DFT results

When rhombohedral vanadium chromium gallium oxide VCr2GaO6 (R3, rhombohedral) is calculated with CHGNet 0.3.0 (machine-learned potential) (remark: not the ground state), the volume of the conventional unit cell (hexagonal axes) is 310.9 Å³ and the number of atoms in the cell is 30.